We ran DFT-r2SCAN on Ti6O2N(10-11) [P-31m] (Ti-terminated, with O, Ti and N beneath) and found that its work function is 2.80 eV.
When RhPd2Sb6 [P-31m] is calculated with DFT-r2SCAN, the states at Fermi level with spin-orbit coupling is 0.39 per eV per atom.
When MnIr3Al2 intermetallic [P-3m1] (at 20 GPa) is calculated with PBEsol+SOC, the density of states within about 0.2 eV of the Fermi level is 0.339 states/eV per atom, the largest spin moment on one atom is 3.265 μB and the largest orbital moment on one atom, in size is 0.077 μB.
When AgIn5 intermetallic [I4/mcm] (at 1 GPa) is calculated with r²SCAN+D3(BJ), the calculated band gap is 0.00 eV.
When NaMn2Sb3O6 [C2/m] is calculated with r²SCAN+U, the magnetic moment is 0.00 μB/atom.
When TiV2W5 intermetallic [I4/mmm] is calculated with DFT-r2SCAN, the absorption of a small sphere in water (400 to 700 nm) is 12 μm²/μm³ and the absorption of a small sphere in water (700 to 1350 nm) is 4.7 μm²/μm³.
We ran DFT-r2SCAN on strontium zirconium silicide (SrZrSi) [P2/m] (remark: the magnetic order is undecided) and found that its largest atomic moment is 0.06 μB, its magnetisation is 0.01 T and its size of the spin polarisation at Fermi level is 2 %.
We ran r²SCAN+rVV10 with HSE06 band edges on In(101) on Na2O(111) (antifluorite structure) and found that its electron barrier is 1.74 eV.
When BaMgAu intermetallic [P4/nmm] is calculated with r²SCAN+SOC, the volume is 29.8 Å³/atom.
We ran DFT-r2SCAN on FePd4Au intermetallic [Pmmm] and found that its bulk modulus is 178 GPa.
When C14H14N4O4 [P-1] is calculated with PET-MAD-S 1.6+D3(BJ) (machine-learned potential), the lowest optical phonon at the zone centre (negative if imaginary) is 56.10 cm⁻¹.
When pyrochlore Y2Ge2O7 [Fd-3m] (at 300 K) is calculated with DFT-r2SCAN, the lattice thermal conductivity is 7.7 W/(m K), the isotopically pure lattice thermal conductivity is 7.7 W/(m K), the lattice thermal conductivity in 100 nm grains is 4.5 W/(m K), the lattice thermal diffusivity is 2.8 mm²/s, the isochoric heat capacity is 2.77 MJ/(m³ K) and the heat capacity weighted anharmonic linewidth percent of frequency is 2.3.
We ran DFT-r2SCAN on Nb14PtGa intermetallic [Cmmm] and found that its formation energy is -0.15 eV/atom.
When scandium cobalt carbide (ScCo3C) [Pm-3m] is calculated with DFT-r2SCAN, the electrons per atom (filled shells, Sc 3d) is 1.9, the band centre from the Fermi level (filled shells, Sc 3d) is -2.53 eV, the electrons per atom (filled shells, Co 3d) is 7.7, the band centre from the Fermi level (filled shells, Co 3d) is -2.33 eV, the electrons per atom (filled shells, C 2p) is 3.6 and the band centre from the Fermi level (filled shells, C 2p) is -5.45 eV.
We ran r²SCAN+rVV10 shifted to the HSE06 gap on C14H11Cl3N4O2 [P-1] and found that its refractive index at 589 nm (at 35° from b) is 1.72, its refractive index at 589 nm (at 9° from c) is 1.81 and its refractive index at 589 nm (at 29° from a) is 2.00.
We ran DFT-r2SCAN on strontium lanthanum fluoride (SrLa5F17) [P1] and found that its nearest neighbours (La–F) is 2.37 Å and its nearest neighbours (Sr–F) is 2.49 Å.
We ran DFT-r2SCAN on SrSbF5 [Pbcm] (at 300 K) and found that its lattice thermal conductivity is 0.96 W/(m K), its isotopically pure lattice thermal conductivity is 0.96 W/(m K), its lattice thermal conductivity in 100 nm grains is 0.91 W/(m K), its lattice thermal diffusivity is 0.41 mm²/s, its isochoric heat capacity is 2.36 MJ/(m³ K) and its heat capacity weighted anharmonic linewidth percent of frequency is 7.7.
We ran DFT-r2SCAN on KAlSi3O8 [P-1] and found that its electron effective mass is 0.51 m_e.
We ran DFT-PBEsol on CaAg3Zn2 intermetallic [Cmmm] and found that its lowest optical phonon at the zone centre (negative if imaginary) is 62.34 cm⁻¹, its electron-phonon coupling constant λ is 0.409 and its electrons' mean free path at 300 K is 10.78 nm.
When interstitial Mg in K2MgH4 [I4/mmm] is calculated with r²SCAN with HSE06 band edges (remark: further charges may be stable), the zero phonon line (hole capture at charge +1) is 2.86 eV, the relaxation energy (hole capture at charge +1) is 1.50 eV, the emission peak if radiative (hole capture at charge +1) is 1.36 eV and the emission width at 300 K (hole capture at charge +1) is 0.84 eV.
When the (101) facet of iridium germanide (Ir3Ge) [I4/mcm] (Ir-terminated, with IrGe beneath) is calculated with DFT-r2SCAN, the outer atoms move out from slab middle (Ir) is -0.20 Å.
We ran DFT-r2SCAN on K2SmMoO4(PO4) [Ibca] and found that its electron effective mass is 6.60 m_e.
When cesium scandium silver hydride (Cs2ScAgH6) [Fm-3m] is calculated with BEEF-vdW (remark: doubtful), the hole mass (harmonic mean over directions) is 1.150 m_e.
When Zr on Sc's site in CaSc2TiO6 [R3] (site 3a at 0 0 0.22) is calculated with r²SCAN with HSE06 band edges (remark: further charges may be stable), the zero phonon line (hole capture at charge 0) is 4.13 eV, the relaxation energy (hole capture at charge 0) is 0.99 eV, the mean phonon energy (hole capture at charge 0) is 71 meV, the lower bound on the Huang Rhys factor (hole capture at charge 0) is 13.9, the classical barrier to nonradiative capture (hole capture at charge 0) is 2.49 eV and the emission peak if radiative (hole capture at charge 0) is 3.14 eV.
When Rb2K2ZnBi2 intermetallic [R-3m] is calculated with r²SCAN + spin-orbit coupling, the valence spin splitting is 0.00 meV, the valence spin splitting coefficient α is 0.00 eV Å, the conduction spin splitting is 0.00 meV and the conduction spin splitting coefficient α is 0.00 eV Å.
When ZnGa3Al2 [P-1] is calculated with DFT-r2SCAN, the field gradient Vzz (Zn) is -2.12 ×10²¹ V/m², the field gradient's asymmetry (Zn) is 0.80, the quadrupole coupling size (Zn) is 6.24 MHz, the highest NQR line (Zn) is 1.70 MHz, the field gradient Vzz (Al) is -0.87 ×10²¹ V/m² and the field gradient's asymmetry (Al) is 0.42.
We ran RS-DDH on C6H4F4Br2P2 [P-1] (at 3 GPa) and found that its calculated smallest direct gap is 4.715 eV.
We ran DFT-r2SCAN on BaCaGeO4 [P21/m] and found that its mean Bader basin volume (Ba) is 25.1 Å³, its mean Bader basin volume (Ca) is 12.2 Å³, its mean Bader basin volume (Ge) is 7.8 Å³ and its mean Bader basin volume (O) is 16.9 Å³.
When La3Ga4 intermetallic [Immm] is calculated with DFT-r2SCAN, the lattice constant a is 4.256 Å, the lattice constant b is 4.537 Å, the lattice constant c is 19.10 Å, the density is 6.265 g/cm³ and the mean distance to the nearest neighbour is 2.832 Å.
We ran DFT-r2SCAN on Mg8Pt2Ge [C2/m] and found that its reflectance (450 nm) is 63 %, its reflectance (550 nm) is 63 %, its reflectance (633 nm) is 64 % and its reflectance (650 nm) is 64 %.
We ran DFT-r2SCAN on the random-alloy phase of Ti2GaC0.5N0.5 [P63/mmc] and found that its mixing energy is -15.1 meV/atom, its interaction parameter is -0.242 eV per shared site, its density is 5.59 g/cm³ and its volume above Vegard's law is 0.0 %.
We ran DFT-r2SCAN on the (10-10) facet of samarium gold germanide (SmAuGe) [P63mc] (terminated by half a plane of Sm, with AuGe beneath) and found that its outer atoms move out from slab middle (Sm) is -0.37 Å.